{"compound": "FeAsO4", "space_group": "P3121", "method": "r²SCAN+U", "cell volume (18 atoms) [Å³]": 265.1}
{"compound": "trigonal Ag2P4Sr3Zn2", "space_group": "P-3m1", "method": "optPBE-vdW", "cell volume [Å³]": 251.6, "number of formula units Z": 1, "volume per atom [Å³]": 22.88}
{"compound": "tetragonal Cu5SnZn4", "space_group": "P4/mmm", "method": "HSE06", "conventional cell volume [Å³]": 141.2, "number of formula units Z": 1}
{"compound": "CrCu5P", "space_group": "P4/mmm", "method": "PBEsol", "remark": "not the ground state", "volume of the unit cell (7 atoms) [Å³]": 89.36}